{"compound": "Li2Sr2GaAlN4", "space_group": "P-1", "method": "r2SCAN meta-GGA", "unit-cell volume [Å³]": 257.2, "number of formula units Z": 2, "volume per atom [Å³]": 12.86}
{"compound": "orthorhombic Y-Ni-Sn compound YNi5Sn2", "space_group": "Immm", "method": "r2SCAN meta-GGA", "unit-cell volume [Å³]": 253.1, "number of formula units Z": 2}
{"compound": "tetragonal Ti-Ta compound TiTa3", "space_group": "P4/mmm", "method": "DFT-LDA", "unit-cell volume (4 atoms) [Å³]": 66.93}
{"compound": "CsCl-type MnHg", "space_group": "Pm-3m", "method": "revTPSS", "unit-cell volume [Å³]": 34.20, "number of atoms in the cell": 2}
{"compound": "Co4Ag3", "space_group": "R-3m", "method": "r2SCAN meta-GGA", "unit-cell volume (hexagonal axes) [Å³]": 288.0, "number of formula units Z": 3}
{"compound": "orthorhombic Ti-Nb-W-Cu compound TiNbWCu", "space_group": "Pmmm", "method": "r2SCAN+SOC", "unit-cell volume (Z = 1) [Å³]": 62.19, "volume per atom [Å³]": 15.55}
{"compound": "cubic Hf-Ga compound Hf3Ga", "space_group": "Pm-3n", "method": "DFT (PBEsol)", "unit-cell volume (8 atoms) [Å³]": 155.6}
{"compound": "monoclinic Hg2CdS2Se", "space_group": "C2", "method": "rev-vdW-DF2", "unit-cell volume [Å³]": 293.5, "number of atoms in the cell": 12}
{"compound": "cubic Ti8CO", "space_group": "Fm-3m", "method": "MACE-MPA-0 (machine-learned potential)", "unit-cell volume (40 atoms) [Å³]": 578.0, "volume per atom [Å³]": 14.45}
{"compound": "Ga4Al2P3Sb3", "space_group": "Pmm2", "method": "DFT-LDA", "unit-cell volume (12 atoms) [Å³]": 284.6, "volume per atom [Å³]": 23.72}
{"compound": "rhombohedral AlYCO", "space_group": "R-3m", "method": "r2SCAN+rVV10", "unit-cell volume (hexagonal axes) [Å³]": 319.0, "number of atoms in the cell": 24}
{"compound": "Ti6NiAs2", "space_group": "P-62m", "method": "SevenNet-l3i5 (machine-learned potential)", "unit-cell volume (Z = 1) [Å³]": 143.0}
{"compound": "trigonal tin cadmium zinc oxide (SnCdZnO3)", "space_group": "P-3m1", "method": "r2SCAN meta-GGA", "unit-cell volume (Z = 2) [Å³]": 154.3}
{"compound": "monoclinic ordered Cs0.5Rb0.5NO3", "space_group": "C2/c", "method": "r2SCAN meta-GGA", "unit-cell volume (40 atoms) [Å³]": 796.0, "volume per atom [Å³]": 19.90}
{"compound": "K2AgF4", "space_group": "P21/c", "method": "r2SCAN meta-GGA", "unit-cell volume (Z = 2) [Å³]": 249.1}
{"compound": "NaBH4", "space_group": "P42/nmc", "method": "r2SCAN meta-GGA", "unit-cell volume [Å³]": 106.2, "number of formula units Z": 2}
{"compound": "antiperovskite La3AlN", "space_group": "Pm-3m", "method": "MACE-MPA-0 (machine-learned potential)", "unit-cell volume [Å³]": 129.5, "number of formula units Z": 1}
{"compound": "RbBa3Te3Br", "space_group": "P4/mmm", "method": "r2SCAN+rVV10", "unit-cell volume [Å³]": 340.9, "number of atoms in the cell": 8, "volume per atom [Å³]": 42.61}
{"compound": "cubic Ni-Cu-Sn compound Ni2CuSn", "space_group": "Fm-3m", "method": "DFT (PBEsol)", "unit-cell volume (Z = 4) [Å³]": 204.9}
{"compound": "monoclinic Hf-Sc-Cu-Al compound HfSc2Cu3Al6", "space_group": "C2/m", "method": "r2SCAN meta-GGA", "unit-cell volume (Z = 2) [Å³]": 384.3}
{"compound": "Sc10Pt4Cu3Ag3Sn6Sb4", "space_group": "P2", "method": "r2SCAN meta-GGA", "unit-cell volume [Å³]": 641.1, "number of atoms in the cell": 30}
{"compound": "rhombohedral GeSb2S2Te2", "space_group": "R3m", "method": "rev-vdW-DF2", "unit-cell volume (hexagonal axes) [Å³]": 566.3, "number of atoms in the cell": 21}
{"compound": "Zr4Co7Ge6", "space_group": "Im-3m", "method": "DFT (PBEsol)", "unit-cell volume (Z = 2) [Å³]": 470.2}
{"compound": "monoclinic SnOHBr", "space_group": "C2/m", "method": "r2SCAN+rVV10", "unit-cell volume [Å³]": 293.8, "number of atoms in the cell": 16, "volume per atom [Å³]": 18.36}
{"compound": "triclinic C8H12N2O5", "space_group": "P-1", "method": "r2SCAN+rVV10", "unit-cell volume (54 atoms) [Å³]": 463.3}
{"compound": "rhombohedral calcium cobalt tin oxide (CaCo2SnO6)", "space_group": "R32", "method": "DFT-LDA", "unit-cell volume (hexagonal axes) [Å³]": 287.5, "number of formula units Z": 3}
{"compound": "KBe4P3", "space_group": "Cmcm", "method": "r2SCAN meta-GGA", "unit-cell volume [Å³]": 469.1, "number of formula units Z": 4}
{"compound": "Dy3WO6(BO3)", "space_group": "P63", "method": "r2SCAN meta-GGA", "unit-cell volume [Å³]": 330.7, "number of atoms in the cell": 28, "volume per atom [Å³]": 11.81}
{"compound": "tetragonal zirconium silicide (Zr3Si)", "space_group": "P42/n", "method": "r2SCAN meta-GGA", "unit-cell volume [Å³]": 661.8, "number of atoms in the cell": 32}
{"compound": "hexagonal Zr-Au-In compound ZrAuIn", "space_group": "P63mc", "method": "DFT-LDA", "unit-cell volume [Å³]": 119.8, "number of formula units Z": 2}
{"compound": "chalcopyrite zinc silicon diarsenide", "method": "HSE06 hybrid DFT", "unit-cell volume [Å³]": 345.4, "number of formula units Z": 4}
{"compound": "MoMnRh2", "space_group": "I4/mmm", "method": "r2SCAN meta-GGA", "unit-cell volume [Å³]": 113.0, "number of atoms in the cell": 8, "volume per atom [Å³]": 14.12}